Simulation summary

r2SCAN predicts that tetragonal CaY4Rh5 (P4/mmm) has a bulk modulus B of 103 GPa.
r2SCAN predicts that tetragonal CaIr2Si2 (I4/mmm) has a bulk modulus B of 152 GPa.
r2SCAN predicts that monoclinic Pt2SiAs (P21/m) has a bulk modulus B of 153 GPa.
r2SCAN gives orthorhombic CaPdSb (Pnma) a bulk modulus B of 77 GPa.
r2SCAN+rVV10 predicts that C20H12FeN8Pt (P-1) has a bulk modulus B of 27 GPa.
r2SCAN gives orthorhombic Sc2ZrRh3 (Cmmm) a bulk modulus B of 153 GPa.
r2SCAN gives orthorhombic GdMoB4 (Pbam) a bulk modulus B of 217 GPa.
HSE06 predicts that tetragonal ScRu2P2 (I4/mmm) has a bulk modulus B of 211 GPa.
PBEsol gives tetragonal CoIrAgAl3 (I4/mmm) a bulk modulus B of 154 GPa.
r2SCAN predicts that rhombohedral Mn2NiPtSb2 (R3m) has a bulk modulus B of 114 GPa.
r2SCAN+U predicts that monoclinic CaCrP2O7 (P21/c) has a bulk modulus B of 73 GPa.
r2SCAN gives Sc4TiZn5 (P4/mmm) a bulk modulus B of 87 GPa.
r2SCAN+U gives monoclinic Zn2NiMn3O8 (C2/m) a bulk modulus B of 180 GPa.
r2SCAN predicts that orthorhombic Cu6AlSn (Pmm2) has a bulk modulus B of 138 GPa.
optB88-vdW gives B1 MgS a bulk modulus B of 76 GPa. As measured, it has a bulk modulus of 78.9 GPa.
r2SCAN predicts that ScPtCu4 (F-43m) has a bulk modulus B of 162 GPa.